{"compound": "tetragonal BaPd2P4", "space_group": "I4/mmm", "method": "r2SCAN+SOC", "remark": "The undoped crystal's own electrons and holes change the coefficient by 10 μV/K or more up to 10²¹ per cm³ at 300 K, up to 10²¹ at 600 K and up to 10²¹ at 900 K, and the second set's often at heavier doping and lower temperature too. Those values hang on the overlap, and on giving electrons and holes the same relaxation time. r2SCAN can close a real gap. HSE06 gives these bands no gap", "a-axis electrical conductivity per relaxation time σ/τ of the undoped material at room temperature [×10¹⁸ per Ω m s]": 190, "a-axis electrical conductivity per relaxation time σ/τ of the undoped material at 600 K [×10¹⁸ per Ω m s]": 190, "a-axis electrical conductivity per relaxation time σ/τ of the undoped material at 900 K [×10¹⁸ per Ω m s]": 200, "ratio of c-axis electrical conductivity to relaxation time at room temperature without doping [×10¹⁸ per Ω m s]": 130, "ratio of c-axis electrical conductivity to relaxation time at 600 K without doping [×10¹⁸ per Ω m s]": 130, "ratio of c-axis electrical conductivity to relaxation time at 900 K without doping [×10¹⁸ per Ω m s]": 130}
{"compound": "trigonal Ti9C4O2", "space_group": "P-3c1", "method": "r²SCAN", "(ρλ)_max (worst transport axis) [×10⁻¹⁶ Ω m²]": 19.9, "spin polarisation of the current [%]": -2}
{"compound": "monoclinic Sc8GeTe3", "space_group": "Pm", "method": "r²SCAN", "net spin moment [Bohr magnetons per atom]": 0.00}
{"compound": "orthorhombic CaNbBi2O8(010) surface", "space_group": "Cmmm", "system": "10.7 Å film", "method": "GGA-PBEsol", "near-Fermi-level density of states (DOS, window half-width ≈ 0.2 eV) [states/eV per atom]": 0.171}
{"compound": "orthorhombic CuInTiTe3", "space_group": "Cmcm", "method": "r2SCAN+rVV10", "K_0 [GPa]": 38}
{"compound": "tetragonal SrCa4Cu2N4", "space_group": "P4/ncc", "method": "r²SCAN", "hole eff. mass (ab plane) [m_0]": 16, "effective hole mass along the crystallographic c axis [m_0]": 1.9}
{"compound": "orthorhombic CsGdCdS3", "space_group": "Cmcm", "method": "HSE", "computed bandgap [eV]": 3.76}
{"compound": "monoclinic Sr3Ag2In4", "space_group": "C2/m", "method": "r²SCAN", "formation energy from the elements [eV atom⁻¹]": -0.51}
{"compound": "CaAl9ZrO15(BO3)", "space_group": "P63/m", "method": "r²SCAN", "frequency of the strongest IR mode [1/cm]": 502, "I_IR of the strongest band [km/mol]": 3171, "total intensity of the IR-active modes [km/mol]": 25660, "highest polar LO phonon frequency [1/cm]": 1355}
{"compound": "rhombohedral Rb3La3NpO8", "space_group": "R-3m", "method": "r²SCAN", "first-neighbor distance r(Np–O) [angstrom]": 2.27, "first-neighbor distance r(La–O) [angstrom]": 2.43, "first-neighbor distance r(Rb–O) [angstrom]": 3.00}
{"compound": "TaNbAs2", "space_group": "Pc", "method": "PBEsol+DMFT", "maximum dynamically screened moment of a d shell in the paramagnetic state [μ_B]": 0.059, "largest instantaneous d-shell magnetic moment [μ_B]": 1.727}
{"compound": "tetragonal AgCuAl2S4", "space_group": "I-42m", "method": "r²SCAN", "Ag phonon band center [1/cm]": 77, "Cu phonon band center [1/cm]": 109, "Al phonon band center [1/cm]": 317, "S phonon band center [1/cm]": 273}
{"compound": "film of Fm-3m Pt(111) on Pnma Ca2Sn(100)", "method": "r2SCAN+rVV10", "smallest cross-interface atomic separation [angstrom]": 2.60, "interface dipole Δ [eV]": 3.48}
{"compound": "monoclinic Cu2Au2Zn", "space_group": "C2/m", "method": "r²SCAN", "bandgap calculated with spin–orbit coupling (SOC) [eV]": 0.00}
{"compound": "orthorhombic Hf3Rh4Si4", "space_group": "Immm", "method": "r²SCAN", "remark": "metallic, and in good metals electrons carry most of the heat", "B/G": 2.11, "longitudinal acoustic velocity [km/s]": 5.68, "v_t [km/s]": 3.06, "average sound velocity [km/s]": 3.42, "Debye temperature [K]": 409, "κ_min [W/m-K]": 1.1}
{"compound": "tetragonal W4GaGe", "space_group": "P4/mmm", "method": "rSCAN", "remark": "doubtful: it includes the strain energy of another functional's geometry", "formation energy from the elements [eV atom⁻¹]": 0.22}
{"compound": "orthorhombic TaNbNi(100) surface", "space_group": "Fddd", "system": "7.5 Å film", "method": "GGA-PBEsol", "WF [eV]": 4.40}
{"compound": "Cu2MgSiSe4", "space_group": "Pmn21", "system": "Cr on Mg's site", "method": "DD-RSH-CAM", "acceptor ionization energy (0/-) [eV]": 2.20, "acceptor level (0/-) below E_c [eV]": 0.71}
{"compound": "HfFeP", "space_group": "Pnma", "method": "r2SCAN+rVV10", "elongation of the equilibrium crystal shape": 1.05, "particle flatness (Wulff model)": 1.02, "percentage area of the main crystallographic form in the equilibrium habit [%]": 35, "mean surface energy of the equilibrium morphology [J/m^2]": 2.135, "formation energy of a 5 nm nanoparticle [eV atom⁻¹]": -0.746, "degree of sphericity of the equilibrium crystal habit": 0.93}
{"compound": "delafossite CuGaO2", "space_group": "R-3m", "system": "manganese replacing copper (MnCu), 25% Mn", "method": "PBEsol+DMFT", "maximum dynamically screened moment of a d shell in the paramagnetic state [μ_B]": 4.390, "largest instantaneous d-shell magnetic moment [μ_B]": 4.457}
{"compound": "orthorhombic Cs2AgTaS4", "space_group": "Fddd", "system": "n-type conduction", "method": "r2SCAN+SOC", "S (300 K, doping 1e+18 cm⁻³) [uV/K]": -648, "S (300 K, doping 1e+19 cm⁻³) [uV/K]": -450, "S (300 K, doping 1e+20 cm⁻³) [uV/K]": -259, "S (300 K, doping 1e+21 cm⁻³) [uV/K]": -94}
{"compound": "monoclinic GdPuCl6", "space_group": "C2", "method": "r2SCAN+rVV10 shifted to the HSE06 gap", "refractive index (589 nm, nearly ⊥ ab plane)": 1.68, "refractive index at 589 nm in a direction 5° from the a axis": 1.73, "index of refraction along b at a wavelength of 589 nm": 1.74}
{"compound": "monoclinic BaMg3Ga", "space_group": "P2_1/m", "method": "r²SCAN", "G-modulus [GPa]": 18.7, "Young's modulus of elasticity [GPa]": 46.0, "negative ratio of transverse to axial strain": 0.23, "density [g/cm³]": 3.35, "K [GPa]": 27.2, "universal anisotropy factor A_U": 1.9}
{"compound": "tetragonal Cu2ZnSnS4", "space_group": "P-42c", "system": "at 300 K", "method": "r²SCAN", "frequency below which phonons contribute 50% of κ_L in 100 nm grains [1/cm]": 50, "frequency below which phonons contribute 90% of κ_L in 100 nm grains [1/cm]": 103}
{"compound": "hexagonal Hf3Al", "space_group": "P6_3/mmc", "method": "r²SCAN", "bandgap calculated with spin–orbit coupling (SOC) [eV]": 0.00}
{"compound": "Ba3Fe3TaSi2O14", "space_group": "P321", "system": "at 600 K", "method": "r2SCAN+U", "cubic anharmonicity of the forces at classical thermal amplitudes as a percentage of the harmonic term": 23, "percentage contribution of four-phonon processes to the scattering of heat-carrying phonons": 15, "percentage of lattice thermal conductivity from wave-like tunnelling": 45}
{"compound": "rhombohedral Mg2CdHg4S7", "space_group": "R3m", "system": "+0.5% biaxial strain in the (0001) plane", "method": "PET-MAD-S 1.6+D3(BJ) (machine-learned potential)", "remark": "without LO-TO splitting", "highest optical phonon frequency at Γ [1/cm]": 374}
{"compound": "SiO(SO3)", "space_group": "P21/c", "system": "gap: G0W0", "method": "the Bethe-Salpeter equation (on r2SCAN's bands)", "BSE binding energy of the lowest singlet exciton [eV]": 3.131, "splitting between the lowest singlet and the lowest bright exciton [meV]": 0.000, "energy difference ΔE between the first non-dark singlet state and the lowest singlet state [meV]": 0.000, "first bright exciton's total oscillator strength [per nm³]": 1.16, "first bright exciton's oscillator strength in its most strongly absorbed polarisation [per nm³]": 3.5, "ΔE_ST [meV]": 1199.5}
{"compound": "Rb3Na3CdBr8", "space_group": "R-3m", "method": "r2SCAN+rVV10", "conduction-band effective mass parallel to the ab plane [m_0]": 0.46, "electron effective mass along c [m_0]": 0.52}
{"compound": "monoclinic La6SbSe5", "space_group": "C2/m", "method": "r2SCAN+rVV10", "reflectivity at 450 nm [%]": 23, "reflectivity at 550 nm [%]": 19, "reflectivity at 633 nm [%]": 13, "reflectivity at 650 nm [%]": 14}
{"compound": "R-3m Bi(01-12) on Pn-3m Ag2O(110)", "method": "r2SCAN+rVV10", "remark": "this method failed a lab check: work of separation", "work of separation W_sep [J/m^2]": 1.06}
{"compound": "rhombohedral YBi(BO3)2", "space_group": "R-3", "method": "GW (G0W0 from r2SCAN)", "computed direct gap E_g^dir [eV]": 6.06, "quasiparticle weight at the valence band maximum": 0.79, "quasiparticle renormalization factor Z at the CBM": 0.84, "bandgap calculated with spin–orbit coupling (SOC) [eV]": 5.11, "computed minimum direct band gap with spin-orbit coupling [eV]": 5.24}